First-principles data

Formula; Symmetry; Theory; Result
TiFeSn; Pnma, No. 62; r2SCAN; "sizes of spin moments (with spin-orbit coupling, Ti) 0.48 μB; sizes of spin moments (with spin-orbit coupling, Fe) 2.61 μB"
Rb2NbI6; C2/m, No. 12; r²SCAN+rVV10; sizes of spin moments (with spin-orbit coupling, Nb) 0.77 μB
W2NI8; P-1, No. 2; r²SCAN+U+rVV10; "sizes of spin moments (with spin-orbit coupling, W) 0.62 μB; sizes of spin moments (with spin-orbit coupling, N) 0.39 μB; net spin moment (with spin-orbit coupling) 1.35 μB per formula unit"
PuPtIn; P-62m; r2SCAN; sizes of spin moments (with spin-orbit coupling, Pu) 4.68 μB
Hf2Fe3Co; R-3m, No. 166; r2SCAN; "sizes of spin moments (with spin-orbit coupling, Hf) 0.47 μB; sizes of spin moments (with spin-orbit coupling, Fe) 2.50 μB; sizes of spin moments (with spin-orbit coupling, Co) 1.65 μB; net spin moment (with spin-orbit coupling) 7.04 μB per formula unit"
HfMnRh4Zn2; P4/mmm, No. 123; r2SCAN; sizes of spin moments (with spin-orbit coupling, Mn) 3.86 μB
Ni2IrB; Cmcm, No. 63; r2SCAN; "sizes of spin moments (with spin-orbit coupling, Ni) 0.19 μB; sizes of spin moments (with spin-orbit coupling, Ir) 0.15 μB; net spin moment (with spin-orbit coupling) 0.52 μB per formula unit"
AgPtPuO6; P-31c, No. 163; r2SCAN; sizes of spin moments (with spin-orbit coupling, Pu) 1.25 μB
Fe2SnP; Pmmn; r2SCAN; sizes of spin moments (with spin-orbit coupling, Fe) 2.06 μB
Rb2PuF7; C2/c, No. 15; r²SCAN+U; "sizes of spin moments (with spin-orbit coupling, Pu) 2.56 μB; net spin moment (with spin-orbit coupling) 2.84 μB per formula unit"
ScHfFe2; P4/mmm, No. 123; r2SCAN; sizes of spin moments (with spin-orbit coupling, Fe) 2.13 μB
VCoIrGa; F-43m, No. 216; r2SCAN; "sizes of spin moments (with spin-orbit coupling, V) 0.42 μB; sizes of spin moments (with spin-orbit coupling, Co) 1.63 μB; net spin moment (with spin-orbit coupling) 2.00 μB per formula unit"
Ta3VFe2; P4/mmm, No. 123; r2SCAN; "sizes of spin moments (with spin-orbit coupling, V) 1.11 μB; sizes of spin moments (with spin-orbit coupling, Fe) 1.51 μB"
CuHfF6; Fm-3m, No. 225; r2SCAN; "sizes of spin moments (with spin-orbit coupling, Cu) 0.82 μB; net spin moment (with spin-orbit coupling) 1.00 μB per formula unit"
Tutton salt Tl2Ni(SeO4)2·6H2O; -; r²SCAN+U; "sizes of spin moments (with spin-orbit coupling, Ni) 1.73 μB; net spin moment (with spin-orbit coupling) 2.00 μB per formula unit"
K2InNpCl6; C2/m, No. 12; r²SCAN+rVV10; "sizes of spin moments (with spin-orbit coupling, Np) 3.55 μB; net spin moment (with spin-orbit coupling) 3.88 μB per formula unit"
FrMgFeF6; Imma, No. 74; r²SCAN+U; sizes of spin moments (with spin-orbit coupling, Fe) 4.08 μB
InGa4Te7; Pmn21, No. 31; r²SCAN+rVV10; sizes of spin moments (with spin-orbit coupling, In) 0.17 μB
RbBaUBr6; P-31c, No. 163; r²SCAN+U; "sizes of spin moments (with spin-orbit coupling, U) 2.68 μB; net spin moment (with spin-orbit coupling) 2.90 μB per formula unit"
Sr2YOsO6; P21/c, No. 14; r2SCAN; sizes of spin moments (with spin-orbit coupling, Os) 1.33 μB
Cu2PtO5; C2/c, No. 15; r2SCAN; sizes of spin moments (with spin-orbit coupling, Cu) 0.82 μB
W3Cr13; Amm2, No. 38; r2SCAN; "sizes of spin moments (with spin-orbit coupling, W) 0.73 μB; net spin moment (with spin-orbit coupling) 0.14 μB per formula unit"
Hf3Fe2Co7; R-3m; r2SCAN; "sizes of spin moments (with spin-orbit coupling, Hf) 0.36 μB; sizes of spin moments (with spin-orbit coupling, Fe) 2.71 μB; net spin moment (with spin-orbit coupling) 12.98 μB per formula unit"
Tl3U2PuS6; C2/m, No. 12; r²SCAN+rVV10; "sizes of spin moments (with spin-orbit coupling, U) 2.28 μB; sizes of spin moments (with spin-orbit coupling, Pu) 4.69 μB"
BaCoTeO6; C2, No. 5; r²SCAN+U; sizes of spin moments (with spin-orbit coupling, Co) 0.96 μB
Ag2PuF6; Immm, No. 71; r2SCAN; sizes of spin moments (with spin-orbit coupling, Pu) 3.41 μB
TlCm3O6; Cmc21, No. 36; r2SCAN; sizes of spin moments (with spin-orbit coupling, Cm) 6.19 μB
CeCu5Au; Pnma; r2SCAN; sizes of spin moments (with spin-orbit coupling, Ce) 0.84 μB
Tl2AlCr2S6; C2/m, No. 12; r2SCAN; "sizes of spin moments (with spin-orbit coupling, Cr) 2.69 μB; net spin moment (with spin-orbit coupling) 5.22 μB per formula unit"
Hf3VRu2; P4/mmm, No. 123; r2SCAN; sizes of spin moments (with spin-orbit coupling, V) 2.38 μB
CuPtO4; P21/c, No. 14; r²SCAN+U; "sizes of spin moments (with spin-orbit coupling, Cu) 0.93 μB; sizes of spin moments (with spin-orbit coupling, Pt) 0.29 μB; net spin moment (with spin-orbit coupling) 2.85 μB per formula unit"
Mn3Cr3Sb2O16; Cm, No. 8; r²SCAN+U; "sizes of spin moments (with spin-orbit coupling, Mn) 2.71 μB; net spin moment (with spin-orbit coupling) 17.00 μB per formula unit"